Simulation summary

C12H11AgF3N3O3S2 [P-1, No. 2] was studied in r²SCAN+rVV10, where its Vzz at the Ag nucleus equals -21.8 ×10²¹ V/m² and its EFG asymmetry (Ag) equals 0.12.

C10H14ClMnN5O5 [P-1, No. 2] was studied in r²SCAN+rVV10, where its avg. spin mag. moment per Mn (own + induced) equals 5 μB.

Within r²SCAN + SOC, hole transport in pyrite-type zinc diselenide (remark: The undoped crystal's own electrons and holes change the coefficient by 10 μV/K or more up to 10¹⁸ per cm³ at 900 K, and the second set's often at heavier doping and lower temperature too. Those values hang on the gap, and on giving electrons and holes the same relaxation time. r2SCAN usually makes a gap too narrow. HSE06 gives these bands a gap of 1.64 eV) is found to have a maximum PF/τ at 300 K of 16 ×10¹⁰ W/(m K² s), a maximum PF/τ at 600 K of 41 ×10¹⁰ W/(m K² s) and a maximum PF/τ at 900 K of 67 ×10¹⁰ W/(m K² s).

A (110) slab of CoCaLiH6 (about 9 Å thick) was studied in HSE, where its theoretical bandgap equals 4.3 eV.

FrICl6 [R-3m] was studied in r²SCAN+rVV10, where its DOS effective mass md* of the conduction band equals 5.0 m_0, its conduction-band effective DOS at 300 K equals 2.8e+20 cm^-3, its energy difference between the first and second conduction bands equals 0.00 eV, its hole effective mass mh* equals 1.4 m_0, its density of states effective mass of holes equals 2.3 m_0 and its Nv at 300 K equals 8.5e+19 cm^-3.

Within r²SCAN, CuSc [Pnma, No. 62] (remark: metallic, and in good metals electrons carry most of the heat) is found to have a K/G of 2.96, a longitudinal wave velocity of 5.05 km s⁻¹, a transverse speed of sound of 2.44 km s⁻¹, a mean sound velocity vm of 2.74 km s⁻¹, a θ_Debye of 313 K and a κ_min of 0.81 W m⁻¹ K⁻¹.

Within r²SCAN, NiRh4Ga3 [Pmmm] is found to have an ε1 at 633 nm of 1.3 and an imaginary part of the dielectric constant at a wavelength of 633 nm of 25.

Ni2Fe3 [P4/mmm, No. 123] was studied in r²SCAN (remark: has imaginary modes), where its softest phonon mode frequency (negative if unstable) equals -20 cm⁻¹ and its highest phonon frequency ω_max equals 327 cm⁻¹.

bulk Janus 3R-molybdenum sulfoselenide was studied in r²SCAN+rVV10, where its shear modulus equals 36.6 GPa, its Young's modulus of elasticity equals 89.6 GPa, its Poisson coefficient equals 0.23, its crystal density equals 5.95 g cm⁻³, its bulk modulus of elasticity equals 39.2 GPa and its universal anisotropy index A^U equals 4.8.

Within r²SCAN+U+rVV10, Ti3SeCl7 [P3, No. 143] (at 600 K) is found to have an intragrain lattice thermal conductivity along a for a grain size of 100 nm of 1.8 W m⁻¹ K⁻¹, a κL along b in a single 100 nm grain of 1.8 W m⁻¹ K⁻¹ and a lattice thermal conductivity κL of an individual 100 nm crystallite along the c axis of 0.43 W m⁻¹ K⁻¹.

Interstitial H in titanite-type CaGe2O5 [C2/c] was studied in r²SCAN with HSE06 band edges, where its charge-state transition level (+/-) referenced to the VBM equals 4.15 eV and its charge-state transition level (+/-) under the CBM equals 0.47 eV.

Sm on Au's site in Sm3Au3Bi4 [I-43d] was studied in r²SCAN+rVV10 with HSE06 band edges, where its unpaired electron count excluding 4f shells at charge +2 equals 0.00, its unpaired electron count excluding 4f shells at charge +1 equals 1 and its unpaired electron count excluding 4f shells at charge 0 equals 0.00.

Within r²SCAN, BaCsSbF6 [P3, No. 143] is found to have a formation energy per atom of -3.2 eV/atom.

rock salt samarium(II) telluride (4f electrons in the valence) was studied in PBE0, where its Sm spin magnetic moment ms equals 5.93 μB.

Within r²SCAN + SOC, conduction electrons in Mo2BiAgO8 [I-4, No. 82] is found to have a thermoelectric power at 600 K and a carrier density of 1e+18 cm⁻³ of -710 μV/K, a thermoelectric power at 600 K and a carrier density of 1e+19 cm⁻³ of -512 μV/K, a thermoelectric power at 600 K and a carrier density of 1e+20 cm⁻³ of -316 μV/K and a thermoelectric power at 600 K and a carrier density of 1e+21 cm⁻³ of -137 μV/K.

In2Zn4O7 [P6_3/mmc, No. 194] was studied in HSE, where its theoretical bandgap equals 2.3 eV.